When the (001) face of CuInGeSe$_4$ [No. 82] (Ge-terminated, with 2 Se beneath and, on the other side, terminated by 2 Se, with CuIn beneath) is calculated with r2SCAN+rVV10, the averaged surface energy E$_{surf}$ is 0.62 J/m^2 and the mean surface stress (f$_{xx}$ + f$_{yy}$)/2 (tension positive) is 0.8 N/m. We ran DFT-r2SCAN on BaCa$_2$MgAu$_4$ [No. 166] and found that its incompressibility is 38 GPa.